Computed values

1. Y2AgGa3 [No. 156]: r2SCAN meta-GGA magnetization M 0.00 μB/atom
2. ordered Sc0.5Al0.5N [No. 115], -1.6% equibiaxial strain in (001): DFT (PBEsol) bulk elastic modulus 177 GPa
3. Cs3Bi [No. 225]: HSE06 hybrid DFT computed smallest direct gap 1.40 eV
4. 2H-WTe2, two-dimensional (2D) nanosheet, 3-layer slab: rev-vdW-DF2 cleavage energy 0.38 J/m²
5. LaSc3As4 [No. 221]: optB88-vdW volume per atom 23.5 Å³ per atom
6. rutile ZnF2, +1% equibiaxial strain in (001): DFT (PBEsol) min. optical phonon freq. at Γ (imag. as negative) 64.95 cm-1, orientation-averaged phonon thermal conductivity at 300 K 7.329 W/(m·K), lattice thermal conductivity κ⊥ (normal to c) at 300 K 6.347 W/(m·K), κL along the c axis at 300 K 9.293 W/(m·K), directionally averaged lattice thermal conductivity at 300 K without isotope scattering 7.402 W/(m·K)
7. AlTaO4 [No. 13]: r2SCAN, averaged at 300 K average effective mass of holes 2.03 m_e
8. Lu5IrSb3 [No. 193]: r2SCAN meta-GGA (remark: the magnetic order is undecided) magnetization M 0.00 μB/atom
9. SrCaNF [No. 160]: r2SCAN meta-GGA magnetization M 0.00 μB/atom
10. ordered Mg0.25Zn0.75O [No. 215]: DFT (PBEsol) elastic constant C44 66.12 GPa, Poisson's ratio (Voigt–Reuss–Hill average) 0.368, speed of sound (longitudinal, polycrystalline) 6.211 km/s, transverse wave speed cT in a polycrystalline solid 2.838 km/s, θD from elastic constants 418.3 K
11. PtAl4 [No. 139]: DFT (PBE) D(E) averaged from about 0.2 eV below to about 0.2 eV above EF 0.388 states/eV per atom
12. huntite-type CeSc3(BO3)4: DFT (PBE) ΔHf -3.01 eV atom⁻¹
13. La6WO12 [No. 148]: r2SCAN meta-GGA mass density 6.59 g/cm3, formation energy with respect to competing phases -14 meV per atom, cohesive energy of the solid 6.96 eV atom⁻¹
14. Ga3NP2 [No. 44]: DFT (PBEsol) lattice constant a 3.623 Å, b-axis lattice constant 10.93 Å, c-axis length 5.083 Å, mass density 4.705 g/cm3, average nearest-neighbor distance ⟨dNN⟩ 2.096 Å
15. Ca4Ni7In6 [No. 229]: r2SCAN meta-GGA mass density 6.51 g/cm3, formation energy with respect to competing phases 163 meV per atom, cohesive energy of the solid 3.44 eV atom⁻¹, D(EF) 0.47 per eV per atom
16. LiIr [No. 227]: DFT (PBE) mass density 12.54 g/cm3, cohesive energy of the solid 4.59 eV atom⁻¹, D(EF) 0.75 per eV per atom